Simulation summary

r2SCAN with HSE06 band edges predicts that S-site Cl in antifluorite Na2S in Fm-3m, no. 225 (at the chemical potential limit most favorable to the defect) has a formation energy with Fermi level at valence band top (charge +1) of -2.38 eV and a formation energy with Fermi level at valence band top (charge 0) of 1.04 eV.
r2SCAN with HSE06 band edges gives a N interstitial defect in B-Ta2O5 (at the chemical potential limit most favorable to the defect) a formation energy with Fermi level at valence band top (charge +3) of -1.35 eV, a formation energy with Fermi level at valence band top (charge +2) of 1.09 eV, a formation energy with Fermi level at valence band top (charge 0) of 5.32 eV, a formation energy with Fermi level at valence band top (charge -1) of 8.24 eV and a formation energy with Fermi level at valence band top (charge -3) of 15.40 eV.
r2SCAN with HSE06 band edges gives N on C's site in Ho2Si4CN6 in P21/c (in the growth that favours it most) a formation energy with Fermi level at valence band top (charge +1) of -2.33 eV and a formation energy with Fermi level at valence band top (charge -1) of 5.42 eV.
r2SCAN with HSE06 band edges predicts that N on O's site in Sr3WO6 in R-3 (site 18f at 0.03 0.17 0.9, in the growth that favours it most) (remark: further charges may be stable) has a formation energy with Fermi level at valence band top (charge +3) of -0.99 eV, a formation energy with Fermi level at valence band top (charge +2) of -0.91 eV, a formation energy with Fermi level at valence band top (charge +1) of 0.87 eV, a formation energy with Fermi level at valence band top (charge 0) of 2.46 eV and a formation energy with Fermi level at valence band top (charge -1) of 4.28 eV.
r2SCAN+rVV10 with HSE06 band edges predicts that Zn on Ga's site in GaPoBr in P21/c (in the growth that favours it most) (remark: further charges may be stable) has a formation energy with Fermi level at valence band top (charge +1) of 0.96 eV, a formation energy with Fermi level at valence band top (charge 0) of 0.92 eV and a formation energy with Fermi level at valence band top (charge -1) of 1.63 eV.
r2SCAN+rVV10 with HSE06 band edges gives Ge on Sb's site in BaSb2F12 in P-1 (in the growth that favours it most) (remark: further charges may be stable) a formation energy with Fermi level at valence band top (charge -1) of 4.60 eV.
r2SCAN+rVV10 with HSE06 band edges predicts that In on Sn's site in Ba5SnTe6 in C2/m (in the growth that favours it most) has a formation energy with Fermi level at valence band top (charge +1) of -0.20 eV, a formation energy with Fermi level at valence band top (charge 0) of 0.75 eV and a formation energy with Fermi level at valence band top (charge -1) of 1.70 eV.
r2SCAN with HSE06 band edges predicts that a K self-interstitial in KNd(SO4)2·H2O in P21/c, no. 14 (at the chemical potential limit most favorable to the defect) (remark: further charges may be stable) has a formation energy with Fermi level at valence band top (charge 0) of 2.92 eV.